Simulation summary

Crystal  Symmetry  System  Method  Remark  Result
CoMnO2(OH)2  Fdd2  -  r2SCAN+U  -  calculated density 4.78 g cm⁻³; ΔE vs. competing phases 30 meV per atom
SrGaO4B  R3, #146  -  HSE06  -  magnetization M 0.0 μB/atom
Ni4CaAs2  P42/mnm, #136  -  r2SCAN+rVV10  -  current spin polarization P (majority minus minority) 0.0 %; rms electron velocity at the Fermi level 2.68 10⁵ m/s; lowest plasma frequency ωp along any direction 2.92 eV; resistivity × mean free path (ρλ) 15.3 10⁻¹⁶ Ω m²; resistivity–mean free path product along the most favorable axis 13.3 10⁻¹⁶ Ω m²; resistivity–mean free path product along the least favorable axis 16.6 10⁻¹⁶ Ω m²
TiNiS3  R-3, #148  -  r²SCAN  -  calculated density 4.00 g cm⁻³; ΔE vs. competing phases 36 meV per atom; cohesive energy 4.70 eV/atom
SnPO3  P21/c, #14  window: 120 400  r²SCAN  with a line 86% as strong at 311 cm⁻¹  wavenumber of the most intense Raman band in the 120–400 cm⁻¹ region 279 cm⁻¹
LiAs (lithium monoarsenide)  P21/c, #14  -  evGW0  -  theoretical band gap 1.3 eV
AlSc2N3  P-3m1, #164  -  HSE06  -  theoretical band gap 1.4 eV
ordered Cd0.5Zn0.5S  P63mc, #186  -  PBEsol  -  theoretical band gap 1.3 eV
Pb3AlF9  R-3  -  r2SCAN+rVV10  -  volume per atom 14 Å³ per atom
KBr3 (potassium tribromide)  Pnnm, #58  -  r2SCAN+rVV10  -  volume per atom 36 Å³ per atom
CaHg2Cl6  C2/m  -  HSE06  -  theoretical direct band gap 4.10 eV
NbRhSb  F-43m  -  r2SCAN+rVV10  -  calculated density 8.97 g cm⁻³; ΔE vs. competing phases 155 meV per atom; cohesive energy 5.56 eV/atom; electronic DOS g(EF) 0.64 per eV per atom